Simulation summary

| Crystal | Theory | Remark | Result |
|---|---|---|---|
| indium phosphide/Hg$_{0.5}$Cd$_{0.5}$S$_{0.9375}$Se$_{0.0625}$ heterojunction on a (110) InP substrate | HSE06+SOC | this method failed a lab check: barrier for electrons | E$_c$(second layer) - E$_c$(first layer) -0.583 eV |
| Hg$_{0.3125}$Zn$_{0.6875}$S$_{0.5}$Te$_{0.5}$/HgCdS (Hg content 6.25%) heterojunction on a (001) InP substrate | HSE06+SOC | - | E$_c$(second layer) - E$_c$(first layer) -0.309 eV; E$_v$(first layer) - E$_v$(second layer) 0.974 eV; calculated band gap E$_g$ of the first layer 1.297 eV; calculated band gap E$_g$ of the second layer 1.961 eV |
| β-Al$_{1.5}$In$_{0.25}$Ga$_{0.25}$O$_3$/β-(Al$_{0.375}$Ga$_{0.625}$)$_2$O$_3$ heterojunction on a (001) β-Ga$_2$O$_3$ substrate | a dielectric-dependent hybrid+SOC | - | E$_c$(second layer) - E$_c$(first layer) -0.240 eV; calculated band gap E$_g$ of the first layer 6.210 eV; calculated band gap E$_g$ of the second layer 5.714 eV |
| β-Al$_{0.25}$In$_{0.25}$Ga$_{1.5}$O$_3$/β-AlIn$_{0.25}$Ga$_{0.75}$O$_3$ heterojunction on a (001) β-Ga$_2$O$_3$ substrate | a dielectric-dependent hybrid+SOC | - | E$_c$(second layer) - E$_c$(first layer) 0.536 eV; calculated band gap E$_g$ of the first layer 5.036 eV; calculated band gap E$_g$ of the second layer 5.706 eV |
| Ge/Si0.28125Ge0.71875 on Si0.25Ge0.75(110) | HSE06+SOC | - | E$_c$(second layer) - E$_c$(first layer) 0.019 eV; E$_v$(first layer) - E$_v$(second layer) 0.283 eV; calculated band gap E$_g$ of the first layer 0.646 eV; calculated band gap E$_g$ of the second layer 0.948 eV |
| β-AlIn$_{0.5}$Ga$_{0.5}$O$_3$/β-(Al$_{0.125}$Ga$_{0.875}$)$_2$O$_3$ heterojunction on a (010) β-In$_{0.25}$Ga$_{1.75}$O$_3$ substrate | a dielectric-dependent hybrid+SOC | - | E$_c$(second layer) - E$_c$(first layer) 0.0831 eV; calculated band gap E$_g$ of the first layer 5.09 eV; calculated band gap E$_g$ of the second layer 5.05 eV |
| CdSTe (Te content 37.5%)/cadmium selenide heterojunction on a (110) GaSb substrate | HSE06+SOC | - | E$_c$(second layer) - E$_c$(first layer) -0.175 eV; E$_v$(first layer) - E$_v$(second layer) 0.279 eV; calculated band gap E$_g$ of the first layer 1.29 eV; calculated band gap E$_g$ of the second layer 1.39 eV |
| In0.75Ga0.25As/In0.25Al0.75As on InP(001) | HSE06+SOC | - | E$_c$(second layer) - E$_c$(first layer) 0.929 eV; E$_v$(first layer) - E$_v$(second layer) 0.376 eV; calculated band gap E$_g$ of the first layer 0.448 eV; calculated band gap E$_g$ of the second layer 1.75 eV |
| AlAsP (P content 18.75%)/In$_{0.0625}$Al$_{0.5}$Ga$_{0.4375}$As$_{0.8125}$P$_{0.1875}$ heterojunction on a (001) In$_{0.125}$Ga$_{0.875}$As substrate | HSE06+SOC | - | E$_c$(second layer) - E$_c$(first layer) 0.261 eV; E$_v$(first layer) - E$_v$(second layer) -0.283 eV; calculated band gap E$_g$ of the first layer 1.88 eV; calculated band gap E$_g$ of the second layer 1.85 eV |
| In$_{0.25}$Al$_{0.25}$Ga$_{0.5}$As$_{0.25}$P$_{0.75}$/aluminum arsenide heterojunction on a (110) GaP$_{0.6875}$Sb$_{0.3125}$ substrate | HSE06+SOC | - | E$_c$(second layer) - E$_c$(first layer) -0.213 eV; E$_v$(first layer) - E$_v$(second layer) 0.122 eV; calculated band gap E$_g$ of the first layer 2.05 eV; calculated band gap E$_g$ of the second layer 1.96 eV |
| Zn0.4375Cd0.5625Se/Cd0.8125Mg0.1875Se on Zn0.375Cd0.625Se(001) | HSE06+SOC | - | E$_c$(second layer) - E$_c$(first layer) -0.0505 eV; E$_v$(first layer) - E$_v$(second layer) 0.0936 eV; calculated band gap E$_g$ of the first layer 1.67 eV; calculated band gap E$_g$ of the second layer 1.71 eV |
| ZnCdSe (Zn content 43.75%)/cadmium sulfide heterojunction on a (001) InP substrate | HSE06+SOC | - | E$_c$(second layer) - E$_c$(first layer) -0.148 eV; E$_v$(first layer) - E$_v$(second layer) 0.555 eV; calculated band gap E$_g$ of the first layer 1.684 eV; calculated band gap E$_g$ of the second layer 2.092 eV |
| InGaP (In content 43.75%)/gallium arsenide heterojunction on a (110) GaAs substrate | HSE06+SOC | - | E$_c$(second layer) - E$_c$(first layer) -0.171 eV; E$_v$(first layer) - E$_v$(second layer) -0.467 eV; calculated band gap E$_g$ of the first layer 1.942 eV; calculated band gap E$_g$ of the second layer 1.304 eV |
| SiGe (Ge content 62.5%)/SiGe (Ge content 50%) heterojunction on a (001) Si$_{0.875}$Ge$_{0.125}$ substrate | HSE06+SOC | - | E$_c$(second layer) - E$_c$(first layer) -0.0465 eV; E$_v$(first layer) - E$_v$(second layer) 0.135 eV; calculated band gap E$_g$ of the first layer 0.754 eV; calculated band gap E$_g$ of the second layer 0.842 eV |
| InGaAs (In content 25%)/Al$_{0.4375}$Ga$_{0.5625}$As$_{0.75}$Sb$_{0.25}$ heterojunction on a (001) GaAs substrate | HSE06+SOC | - | E$_c$(second layer) - E$_c$(first layer) 0.574 eV; E$_v$(first layer) - E$_v$(second layer) -0.071 eV; calculated band gap E$_g$ of the first layer 0.950 eV; calculated band gap E$_g$ of the second layer 1.453 eV |
| SrZrO3/CaHfO3 on CaHfO3(001) | a dielectric-dependent hybrid+SOC | this method failed a lab check: barrier for electrons | E$_c$(second layer) - E$_c$(first layer) 0.919 eV |
| AlGaSb (Al content 75%)/AlGaSb (Al content 37.5%) heterojunction on a (001) GaAs$_{0.125}$Sb$_{0.875}$ substrate | HSE06+SOC | - | E$_c$(second layer) - E$_c$(first layer) -0.035 eV; E$_v$(first layer) - E$_v$(second layer) -0.173 eV; calculated band gap E$_g$ of the first layer 1.258 eV; calculated band gap E$_g$ of the second layer 1.050 eV |
| LaAl0.25Sc0.75O3/BaHf0.25Ti0.75O3 on LaAl0.25Sc0.75O3(001) | a dielectric-dependent hybrid+SOC | this method failed a lab check: barrier for electrons | E$_c$(second layer) - E$_c$(first layer) -2.775 eV |
| LaAl0.5Sc0.5O3/NaNbO3 on NaNbO3(001) | a dielectric-dependent hybrid+SOC | this method failed a lab check: barrier for electrons | E$_c$(second layer) - E$_c$(first layer) -2.997 eV |
| indium phosphide/In$_{0.6875}$Al$_{0.3125}$As$_{0.875}$P$_{0.125}$ heterojunction on a (001) InP substrate | HSE06+SOC | - | E$_c$(second layer) - E$_c$(first layer) 0.013 eV; E$_v$(first layer) - E$_v$(second layer) -0.285 eV; calculated band gap E$_g$ of the first layer 1.384 eV; calculated band gap E$_g$ of the second layer 1.113 eV |
| Al0.3125Ga0.6875As/Ge on GaAs0.625P0.375(110) | HSE06+SOC | this method failed a lab check: barrier for electrons | E$_c$(second layer) - E$_c$(first layer) -0.317 eV |
| Si0.875Ge0.125/Si0.625Ge0.375 on Si(001) | HSE06+SOC | - | E$_c$(second layer) - E$_c$(first layer) 0.0930 eV; E$_v$(first layer) - E$_v$(second layer) -0.259 eV; calculated band gap E$_g$ of the first layer 1.02 eV; calculated band gap E$_g$ of the second layer 0.856 eV |
| In0.3125Al0.6875N/Al0.1875Ga0.8125N on GaN(0001) | HSE06+SOC | - | E$_c$(second layer) - E$_c$(first layer) 0.403 eV; calculated band gap E$_g$ of the second layer 3.57 eV |
| GeSn (Sn content 3.125%)/SiSn (Sn content 9.375%) heterojunction on a (001) Ge substrate | HSE06+SOC | - | E$_c$(second layer) - E$_c$(first layer) -0.547 eV; E$_v$(first layer) - E$_v$(second layer) 0.494 eV; calculated band gap E$_g$ of the first layer 0.614 eV |